{"compound": "chalcopyrite LiGaTe2", "space_group": "I-42d", "method": "HSE06+D3", "net magnetic moment μ [μB per atom]": 0.00}
{"compound": "BaMg3TiN4", "space_group": "Cm", "system": "holes", "method": "r2SCAN+SOC", "S (300 K, doping 1e+18 cm⁻³) [μV/K]": 631, "S (300 K, doping 1e+19 cm⁻³) [μV/K]": 434, "S (300 K, doping 1e+20 cm⁻³) [μV/K]": 245, "S (300 K, doping 1e+21 cm⁻³) [μV/K]": 108}
{"compound": "F6Rh", "space_group": "Pnma, #62", "lab value": "F6Rh (cubic, Im-3m): density 3.1 g/cm³ (298 K)", "method": "r2SCAN+rVV10", "E_hull [meV/atom]": 0.0, "atomization energy per atom [eV per atom]": 3.04, "density ρ [g/cc]": 4.00}
{"compound": "diamond (C)", "system": "point defect Mg_i", "method": "HSE06", "remark": "further charges may be stable", "(2+/+) thermodynamic transition level above the valence band edge [eV]": 2.31, "(2+/+) thermodynamic transition level below the conduction band edge [eV]": 2.99, "(+/0) thermodynamic transition level above the valence band edge [eV]": 3.03, "(+/0) thermodynamic transition level below the conduction band edge [eV]": 2.27}